DFT results

Task: estimate the DFT (r2SCAN) result for SrCaZn2In2 (space group P-3m1).
Answer: volume of the conventional unit cell (6 atoms) 153.2 Å³

Task: estimate the DFT (r2SCAN) result for Ti4Os5Al (space group P4/mmm).
Answer: volume of the conventional unit cell (Z = 1) 144.0 Å³

Q: What does r2SCAN+U give for NaNiIrO4 (space group Imma)?
A: The volume of the conventional unit cell is 334.3 Å³, the number of atoms in the cell is 28 and the volume per atom is 11.94 Å³.

Q: What does EAM (force field) give for TaCu5 (space group P-62m)?
A: The volume of the conventional unit cell is 74.20 Å³ and the number of atoms in the cell is 6.